First-principles data

LaMnSi2 (space group Cmcm) by r2SCAN meta-GGA (remark: doubtful: the cell isn't fully relaxed) -> cell volume V (16 atoms) 299.3 Å³
U2PtC2 (space group I4/mmm) by HSE06 hybrid DFT (remark: doubtful) -> cell volume V 162.7 Å³, number of formula units Z 2
Li2WO4-I by HSE06+D3 -> cell volume V (hexagonal axes) 1648 Å³, number of formula units Z 18, volume per atom 13.08 Å³
CdNi2Br6 (space group P-31m) by optB88-vdW+U -> cell volume V 234.2 Å³, number of formula units Z 1
MnVF6 (space group P-1) by r2SCAN+U -> cell volume V (Z = 1) 106.1 Å³, volume per atom 13.26 Å³
Na3Y3Se5S (space group Cm) by SevenNet-0 (machine-learned potential) -> cell volume V (Z = 2) 614.6 Å³
Zr4Ir (space group I4/m) by BEEF-vdW -> cell volume V (Z = 2) 210.0 Å³
VF3 (space group P6/mmm) by r2SCAN meta-GGA -> cell volume V (12 atoms) 186.1 Å³
Sb(N3)3 (space group P-1) by r2SCAN+rVV10 -> cell volume V 282.2 Å³, number of atoms in the cell 20, volume per atom 14.11 Å³
Ba2CuGa (space group R3m) by DFT-LDA -> cell volume V (hexagonal axes, 12 atoms) 411.8 Å³
MgTa2O6 (space group P42/mnm) by r2SCAN+D4 -> cell volume V (Z = 2) 203.9 Å³
greenockite (CdS) by GGA-PBE -> cell volume V 105.3 Å³, number of formula units Z 2
NbNi2 (space group I4/mmm) by HSE06 hybrid DFT -> cell volume V 77.28 Å³, number of formula units Z 2
Ba2La2CuAgO8 (space group Amm2) by MACE-MPA-0 (machine-learned potential) -> cell volume V (28 atoms) 428.0 Å³, volume per atom 15.29 Å³
PbCl2F (space group I4/mmm) by GGA-PBEsol -> cell volume V (Z = 4) 512.3 Å³, volume per atom 32.02 Å³
SrCu2S2 (space group I4/mmm) by rSCAN -> cell volume V (10 atoms) 178.3 Å³, volume per atom 17.83 Å³